## CeMnO3 (Pnma)
DFT (r2SCAN) results
cell volume V: 242.4 Å³
number of formula units Z: 4

## LiCe2Cu2Si3 (Cmcm)
DFT (r2SCAN) results
cell volume V (Z = 4): 586.6 Å³
volume per atom: 18.33 Å³

## SiCl4 (C2/c)
r2SCAN+D3(BJ) results
remark: doubtful: two programs disagree under rev-vdW-DF2
cell volume V: 553.9 Å³
number of atoms in the cell: 20

## CuAu-type NbIr
PET-OMat-S (machine-learned potential) results
cell volume V (2 atoms): 32.38 Å³

## TaOF3 (Imm2)
r2SCAN+rVV10 results
cell volume V (Z = 2): 126.0 Å³

## Ga2Se2S3 (C2/m)
HSE06+D3(BJ) results
cell volume V: 301.8 Å³
number of atoms in the cell: 14
volume per atom: 21.55 Å³

## RbO3Cl (R3m)
hybrid DFT (HSE06) results
remark: doubtful: it relaxed to a cell whose proportions differ from the given one's by over 8%
cell volume V (hexagonal axes): 278.4 Å³
number of atoms in the cell: 15

## CdBr2 (P-3m1)
DFT (LDA) results
cell volume V: 233.2 Å³
number of atoms in the cell: 9

## Hf2Ag (I4/mmm)
AM05 results
cell volume V: 119.5 Å³
number of atoms in the cell: 6

## Ga6SbBi5 (Pmm2)
DFT-PBEsol results
cell volume V: 373.7 Å³
number of atoms in the cell: 12

## KAl(SO4)2 (P-3)
DFT-PBE results
cell volume V (Z = 1): 164.9 Å³

## Ag2AuIn4 (C2/m)
DFT-PBEsol results
cell volume V (14 atoms): 314.3 Å³

## KBiOSe (P4/nmm)
hybrid DFT (HSE06) results
cell volume V: 197.8 Å³
number of formula units Z: 2

## Sc6Zn5Sn (Cmmm)
DFT (r2SCAN) results
cell volume V (Z = 2): 459.4 Å³

## CaCu2Se2 (C2/m)
DFT-PBEsol results
cell volume V: 188.6 Å³
number of formula units Z: 2

## NaLiTlBr3 (P21/m)
r2SCAN+rVV10 results
cell volume V: 348.4 Å³
number of atoms in the cell: 12
volume per atom: 29.03 Å³